Calculated properties

According to DFT-r2SCAN, BaNb2Xe5F22 [Fmmm] has a shortest Nb–F distance of 1.90 Å, a shortest Xe–F distance of 2.01 Å and a shortest Ba–F distance of 2.76 Å.

According to r2SCAN+rVV10 with HSE06 band edges, tetragonal Ga$_2$AsP(001) [zincblende (100)] covered by tetragonal ScVO$_4$(101) has a band offset VBM(film) − VBM(substrate) of -3.52 eV and a band offset CBM(film) − CBM(substrate) of -1.14 eV.

According to r2SCAN+rVV10, Na2ErSbTe4 [P2/m] has an energy spacing of the two uppermost valence bands of 0.84 eV.

At the DFT-r2SCAN level, PtPu [Cmcm] shows a mean atomic volume of 23 Å3/atom.

At the DFT-HSE06 level, As substituting for N (site 1 of 3) in Ba5CrN5 [C2/m] (1 in 20) shows a calculated maximum gap around the Fermi energy of 0.714 eV and a calculated E$_{gap}$ (HOMO-LUMO) of 0.429 eV.

At the DFT-r2SCAN level, Sc8Ni2Rh [C2/m] shows a volume-normalised absorption cross-section of a small spherical particle in water over 400–700 nm of 15 μm²/μm³ and a volume-normalised absorption cross-section of a small spherical particle in water over 700–1350 nm of 5.6 μm²/μm³.

According to DFT-r2SCAN, AlSrF$_6$ [Fm$\bar{3}$m] (+1.2% isotropic strain within the (001) plane) has a wavenumber of the lowest-lying optical phonon at the Brillouin zone centre (negative if imaginary) of 40.66 cm⁻¹.

According to DFT-r2SCAN, Ni$_4$La$_3$Ge$_4$ [Immm] has an α²F-weighted log-average phonon energy from r2SCAN of 10.8 meV, a r2SCAN London penetration depth λ$_L$ in the clean limit of 80 nm, a r2SCAN superconducting coherence length in the clean limit of 111 nm, a relative width of the superconducting gap distribution on the Fermi surface (r2SCAN functional) of 76 % and a twice the first moment of the Eliashberg function α²F(ω) in r2SCAN of 121 meV².

According to r2SCAN+rVV10, monoclinic V$_2$O$_5$(001) grown on hexagonal InN(0001)A has a work of separation of 1.46 J/m2 and a shortest distance across the interface of 1.39 Å.

At the DFT-r2SCAN level, NiCoAs2S2 [P21] shows a net magnetization of 0.2 μ_B/atom.

At the DFT-r2SCAN level, amorphous Ge27S30Se28Te15 (remark: a learned potential made the glass) shows an ε(0) of 8.040.

At the MACE-MPA-0 (machine-learned potential) level, Au$_2$Pt$_3$ [R$\bar{3}$m] shows a second-order elastic constant C$_{44}$ of 28.56 GPa, a Poisson's ratio ν$_H$ in the Hill approximation of 0.402, a v$_L$ (polycrystal) of 3.650 km/s, a polycrystalline shear wave velocity of 1.478 km/s and a θ$_D$ from the mean sound velocity of 195.7 K.